DFT results

[r²SCAN+SOC] orthorhombic lithium aluminum chloride Li5AlCl8 [Cmmm]: spin splitting of the valence band = 0.00 meV, coefficient α of the SOC-induced valence-band spin splitting = 0.00 eV Å, conduction-band spin splitting Δ_c = 0.00 meV, coefficient α of the linear-in-k spin splitting in the conduction band = 0.00 eV Å